DFT results

antiperovskite Y₃SnC by r2SCAN+rVV10 -> net magnetic moment 0.00 μB/formula unit
strontium calcium titanium fluoride (SrCaTi₂F₁₀) (C2) by r²SCAN (remark: another spin order may be lower) -> net moment per formula unit 2.00 μB
BiSb2I9Br6Cl18 (P-1) by rev-vdW-DF2 -> total magnetic moment 0.00 μB per formula unit
magnesium manganese cobalt carbide (MgMnCo₂C) (P4/mmm) by r²SCAN -> total magnetic moment per formula unit 0.00 μB
LiVC2O6 (R-3) by PBEsol (remark: another spin order may be lower) -> net moment 2.0 μB/formula unit
NiFeO3 (R3) by r2SCAN+U -> total spin moment 2.0 μB per formula unit
TiCu4Au (F-43m) by r²SCAN -> net magnetic moment 0.00 μB per formula unit
strontium nickel phosphide (SrNi₂P₂) (I4/mmm) by r2SCAN+rVV10 -> magnetic moment per formula unit 0.00 μB